Computed values

compound & symmetry & functional & plasma energy in r2SCAN [eV] \\
\hline
NaSn$_{4}$Te$_{5}$ & Immm, no. 71 & the bands' velocities (r2SCAN, with PBEsol's spin-orbit correction) & 2.74 \\